CsYGeI6 [P312, no. 149]
functional: r²SCAN+rVV10
calculated least direct gap with spin-orbit coupling: 3.08 eV

PbAl2Sb2O7 [R32, no. 155]
functional: r2SCAN meta-GGA
calculated least direct gap with spin-orbit coupling: 3.54 eV

Tl2AgLuCl6 [P-1]
functional: r²SCAN+rVV10
calculated least direct gap with spin-orbit coupling: 3.41 eV

TlCaLaBr6 (thallium calcium lanthanum bromide) [P-31c, no. 163]
functional: r²SCAN+rVV10
calculated least direct gap with spin-orbit coupling: 3.60 eV